First-principles data

formula  system  theory  energy of a vacancy of Ta with the RPA's correction [eV]
alpha-pentatantalum trisilicide  V_{Ta} (q = 0) defect  r2SCAN with the RPA's correction  2.46